DFT results

## CoFe in P-3m1
r²SCAN results
remark: not the ground state
cell volume: 45.43 Å³
number of formula units Z: 2
volume per atom: 11.36 Å³

## Cd5ZnS2Se4 in P3m1
PBEsol results
unit cell volume: 313.0 Å³
number of formula units Z: 1

## monoclinic GeAsSe in C2/m, #12
r2SCAN+D3(BJ) results
volume of the conventional unit cell: 297.7 Å³
number of atoms in the cell: 12

## tetragonal PtRuNi2Si2 in P4mm, #99
HSE06 results
unit cell volume (6 atoms): 73.07 Å³

## monoclinic BaWN3 in P2_1/c, #14
r²SCAN results
unit cell volume: 335.6 Å³
number of atoms in the cell: 20
volume per atom: 16.78 Å³

## monoclinic AgAuZn4 in C2/m, #12
r²SCAN results
unit cell volume (Z = 2): 180.5 Å³

## Pb2HfSnO6 in I4/m
MACE-MPA-0 (machine-learned potential) results
unit cell volume (Z = 2): 281.1 Å³
volume per atom: 14.05 Å³

## rhombohedral Bi2AlCrO6 in R3, #146
r2SCAN+U results
unit cell volume (hexagonal axes, 30 atoms): 346.5 Å³
volume per atom: 11.55 Å³